Q: What does r2SCAN give for BaMg6In6 (space group Immm)?
A: The unit cell volume is 652.1 Å³ and the number of atoms in the cell is 26.

Task: estimate the PET-MAD-S 1.6+D3(BJ) (machine-learned potential) result for Ga2Al4P3Sb3 (space group P-4m2, #115).
Answer: unit cell volume (12 atoms) 290.4 Å³